Simulation summary

r2SCAN with HSE06 band edges run on Cu2InAlSe4 (I-4), Pr on In's site, in the growth that favours it most finished: formation energy E_f of the defect with charge 0 for a Fermi level at the top of the valence band = 1.26 eV
r2SCAN with HSE06 band edges run on chalcopyrite-type zinc silicon phosphide, carbon substituting for phosphorus (CP), in the growth environment that most promotes this defect finished: defect formation enthalpy with the Fermi energy at midgap = 1.58 eV
r2SCAN+rVV10 run on KCeSeS (R3m) finished: Vzz at the K nucleus = -1.22 ×10²¹ V/m², K quadrupolar asymmetry parameter ηQ = 0.00, magnitude of the K quadrupole coupling constant = 1.78 MHz, highest ν_NQR(K) = 0.889 MHz, Vzz at the Se nucleus = 0.88 ×10²¹ V/m², Se quadrupolar asymmetry parameter ηQ = 0.00
r2SCAN+rVV10 shifted to the HSE06 gap run on Tl4Sc3USe8 (R-3m) finished: calculated absorption onset relative to the band gap = 0.15 eV, energy at which direct absorption first reaches 10 per micrometre = 1.42 eV, coefficient of direct absorption for 589 nm light = 2.6 per μm, ideal PCE at 0.5 μm absorber thickness (direct transitions only) = 22.1 %